Calculated properties

* Y2V4Fe3C3 in C2/c: r2SCAN Y 4d PDOS at EF (states/eV/Y atom) 0.44, V 3d PDOS at EF (states/eV/V atom) 0.83, Fe 3d PDOS at EF (states/eV/Fe atom) 0.48, C 2p PDOS at EF (states/eV/C atom) 0.087
* Fe2Sc2O7 in Fd-3m: r2SCAN+U Fe 3d PDOS at EF (states/eV/Fe atom) 0.19, Sc 3d PDOS at EF (states/eV/Sc atom) 0.019, O 2p PDOS at EF (states/eV/O atom) 0.19
* VMoTe4 in Cm: r2SCAN+rVV10 V 3d PDOS at EF (states/eV/V atom) 0.52, Mo 4d PDOS at EF (states/eV/Mo atom) 0.48, Te 5s PDOS at EF (states/eV/Te atom) 0.010, Te 5p PDOS at EF (states/eV/Te atom) 0.20
* MgMn2Au8 in C2/m: r2SCAN Mn 3d PDOS at EF (states/eV/Mn atom) 0.30, Au 5d PDOS at EF (states/eV/Au atom) 0.060